anatase-type ZrO2 (space group I41/amd) was studied in GGA-PBE, where its cell volume V (12 atoms) equals 175.1 Å³.
AgNCO (space group P21/m) was studied in r2SCAN+D3(BJ), where its cell volume V equals 115.7 Å³ and its number of formula units Z equals 2.
K2NiF2Br2 (space group C2/m) was studied in r2SCAN+rVV10, where its cell volume V equals 301.5 Å³ and its number of formula units Z equals 2.
Th2Rh5B4 (space group Fmmm) was studied in r²SCAN, where its cell volume V equals 620.0 Å³ and its number of formula units Z equals 4.
Within GGA-PBEsol, SrMgIn2 (space group Fm-3m) is found to have a cell volume V of 427.1 Å³, a number of formula units Z of 4 and a volume per atom of 26.70 Å³.
Within r2SCAN+rVV10, LaAgTeS (space group R-3m) is found to have a cell volume V (hexagonal axes, Z = 6) of 665.0 Å³.
Within r²SCAN, Ba2PtGe (space group Amm2) is found to have a cell volume V of 255.6 Å³ and a number of formula units Z of 2.
CaMgSe2 (space group R3m) was studied in LDA, where its cell volume V (hexagonal axes) equals 265.1 Å³ and its number of formula units Z equals 3.